Calculated properties

wurtzite InN (P63mc), +1.2% uniaxial strain along [11-20] | GGA-PBEsol | polycrystalline transverse sound velocity 2.801 km/s | Debye temperature (elastic) 374.9 K; vs experimental value: unstrained InN (P63mc): Debye temperature = 674 K (300 K)
Ba6GeNiSn (Immm) | GGA-PBE | formation enthalpy -0.31 eV/atom